Simulation summary

P4₁2₁2 Ti₅Si₄ (001) deposited on I4/mmm Ba₂ZnN₂ (001)
functional: r2SCAN+rVV10 with HSE06 band edges
remark: this method failed a lab check: a barrier's change between two metals on one substrate
electron barrier: -0.0571 eV
hole barrier: 1.24 eV

Y₂In/SiGe (110) Schottky junction
functional: r2SCAN with HSE06 band edges
remark: this method failed its lab check
electron barrier: 0.61 eV
hole barrier: 0.43 eV

Pm3̄m MgAu (100) deposited on P1̄ HfZrO₄ (001) [baddeleyite (001)]
functional: r2SCAN+rVV10 with HSE06 band edges
remark: this method failed a lab check: a barrier's change between two metals on one substrate
electron barrier: 0.690 eV
hole barrier: 4.68 eV

monolayer WSSe (S side down) on a RuAl (110) electrode
functional: r2SCAN+rVV10 with HSE06 band edges
remark: this method failed a lab check: a barrier's change between two contacts, against spectra
electron barrier: 0.69 eV
hole barrier: 1.24 eV

Pd₅In₃/GaN (0001̄) Schottky junction
functional: r2SCAN with HSE06 band edges
remark: this method failed its lab check
electron barrier: 2.26 eV
hole barrier: 0.89 eV

Mo/O-terminated diamond (111) Schottky junction
functional: r2SCAN with HSE06 band edges
remark: this method failed its lab check
electron barrier: 2.88 eV
hole barrier: 2.42 eV

R32 Ni3Se2(10-11) on Ia-3 Gd2O3(110)
functional: r2SCAN+rVV10 with HSE06 band edges
remark: this method failed a lab check: a barrier's change between two metals on one substrate; 4f levels left out
electron barrier: 2.71 eV
hole barrier: 2.69 eV

Cr₃Ge/AlP (110) Schottky junction
functional: r2SCAN with HSE06 band edges
remark: this method failed its lab check
electron barrier: 0.68 eV
hole barrier: 1.58 eV

Hf₃Si₂/CdZnTe₂ (001) Schottky junction
functional: r2SCAN with HSE06 band edges
remark: this method failed a lab check: a barrier's change between two contacts on one III–V crystal; this method failed a lab check: a barrier's change between two nitrides or other such compounds on Si or Ge
electron barrier: 0.71 eV
hole barrier: 0.77 eV

P63/mmc NiSb(10-11) on I-42m Cu2CdSiTe4(001)
functional: r2SCAN+rVV10 with HSE06 band edges
remark: this method failed a lab check: a barrier's change between two metals on one substrate
electron barrier: 0.524 eV
hole barrier: 0.616 eV

TiPt₃/AlGaN₂ (0001) Schottky junction
functional: r2SCAN with HSE06 band edges
remark: this method failed its lab check
electron barrier: 1.28 eV
hole barrier: 2.90 eV

I4̄3d Cu₁₅Si₄ (100) deposited on P6₃/mmc LiO (101̄2)
functional: r2SCAN+rVV10 with HSE06 band edges
remark: this method failed a lab check: a barrier's change between two metals on one substrate
electron barrier: 1.85 eV
hole barrier: 2.51 eV

ScAs/AlGaSb₂ (001) Schottky junction
functional: r2SCAN with HSE06 band edges
remark: this method failed a lab check: a barrier's change between two contacts on one III–V crystal; this method failed a lab check: a barrier's change between two nitrides or other such compounds on Si or Ge
electron barrier: 0.293 eV
hole barrier: 0.555 eV

Fm-3m ErSb(100) on Fm-3m SrS(100), fit 2
functional: r2SCAN+rVV10 with HSE06 band edges
remark: this method failed a lab check: a barrier's change between two metals on one substrate; 4f levels left out
electron barrier: 1.62 eV
hole barrier: 1.79 eV

Pm3̄m NbIr₃ (110) deposited on Cmm2 V₂MoO₈ (010)
functional: r2SCAN+rVV10 with HSE06 band edges
remark: this method failed a lab check: a barrier's change between two metals on one substrate
electron barrier: -0.0613 eV
hole barrier: 2.01 eV

Au₅Sn/O-terminated diamond (001) Schottky junction
functional: r2SCAN with HSE06 band edges
remark: this method failed its lab check
electron barrier: 4.41 eV
hole barrier: 0.88 eV

Pm3̄m LaPb₃ (110) deposited on I4̄2d CdGeAs₂ (110)
functional: r2SCAN+rVV10 with HSE06 band edges
remark: this method failed a lab check: a barrier's change between two metals on one substrate
electron barrier: -0.0253 eV
hole barrier: 0.479 eV

a-Sn₀.₅Ti₀.₅O₁.₄₅N₀.₃₆ on a GaN substrate
functional: r2SCAN with hybrid band edges
remark: a learned potential made the glass; this method failed a lab check: barrier for electrons
electron barrier: 0.085 eV

P63/mmc Cd(0001) on I-42d AgGaS2(103)
functional: r2SCAN+rVV10 with HSE06 band edges
remark: this method failed a lab check: a barrier's change between two metals on one substrate
electron barrier: 1.11 eV
hole barrier: 1.16 eV

Pnma PdSi (111) deposited on R3̄m AgInO₂ (011̄2)
functional: r2SCAN+rVV10 with HSE06 band edges
remark: this method failed a lab check: a barrier's change between two metals on one substrate
electron barrier: -0.18 eV
hole barrier: 1.80 eV

LaGa₂/SiGe (001) Schottky junction
functional: r2SCAN with HSE06 band edges
remark: this method failed its lab check
electron barrier: 0.35 eV
hole barrier: 0.68 eV

monolayer TiS₃ on a NbS₂ electrode
functional: r2SCAN+rVV10 with HSE06 band edges
remark: this method failed a lab check: a barrier's change between two contacts, against spectra
electron barrier: 0.943 eV
hole barrier: 0.172 eV

K/6H-SiC (0001̄) Schottky junction
functional: r2SCAN with HSE06 band edges
remark: this method failed its lab check
electron barrier: 2.93 eV
hole barrier: -0.02 eV

monolayer MoSe₂ on a 1T-TaSe₂ electrode
functional: r2SCAN+rVV10 with HSE06 band edges
remark: this method failed a lab check: a barrier's change between two contacts, against spectra
electron barrier: 1.089 eV
hole barrier: 0.716 eV